| formula | symmetry | method | result |
|---|---|---|---|
| Ca3Co2Ge7 | Cmmm | r2SCAN | energy above the convex hull 79 meV per atom; cohesive energy per atom 3.94 eV/atom; N(EF) 0.49 per eV per atom; Sommerfeld parameter γ from the bare DOS at EF 13.9 mJ/(mol K²); density 5.54 g/cm^3 |
| Ni6B2As | Immm | r2SCAN | energy above the convex hull 82 meV per atom; cohesive energy per atom 5.00 eV/atom; N(EF) 0.54 per eV per atom; Sommerfeld parameter γ from the bare DOS at EF 11.34 mJ/(mol K²); density 8.51 g/cm^3 |
| cubic Mn6Ni16P7 | Fm-3m | r2SCAN | energy above the convex hull 0.0 meV per atom; N(EF) 0.22 per eV per atom; Sommerfeld parameter γ from the bare DOS at EF 15.1 mJ/(mol K²); density 7.59 g/cm^3 |
| monoclinic Nb2PdSi2 | C2/m | r2SCAN | energy above the convex hull 38 meV per atom; cohesive energy per atom 5.92 eV/atom; N(EF) 0.20 per eV per atom; Sommerfeld parameter γ from the bare DOS at EF 2.40 mJ/(mol K²); density 7.53 g/cm^3 |
| hexagonal TiTaCAs | P6_3mc | r2SCAN | energy above the convex hull 0.0 meV per atom; cohesive energy per atom 6.68 eV/atom; N(EF) 0.20 per eV per atom; Sommerfeld parameter γ from the bare DOS at EF 1.88 mJ/(mol K²); density 9.57 g/cm^3; energy of formation including the spin-orbit interaction -0.901 eV/atom |
| Ti2TaPd8 | C2/m | r2SCAN | energy above the convex hull 54 meV per atom; cohesive energy per atom 5.11 eV/atom; N(EF) 0.46 per eV per atom; Sommerfeld parameter γ from the bare DOS at EF 12.0 mJ/(mol K²); density 11.25 g/cm^3; energy of formation including the spin-orbit interaction -0.548 eV/atom |
| orthorhombic Mg8RhPd2 | Immm | r2SCAN | energy above the convex hull 23 meV per atom; cohesive energy per atom 2.88 eV/atom; N(EF) 0.38 per eV per atom; Sommerfeld parameter γ from the bare DOS at EF 9.8 mJ/(mol K²); density 4.24 g/cm^3 |
| orthorhombic YHfNi10 | Pmmm | r2SCAN | energy above the convex hull 34 meV per atom; cohesive energy per atom 5.03 eV/atom; N(EF) 0.71 per eV per atom; Sommerfeld parameter γ from the bare DOS at EF 20.2 mJ/(mol K²); density 9.24 g/cm^3; energy of formation including the spin-orbit interaction -0.278 eV/atom |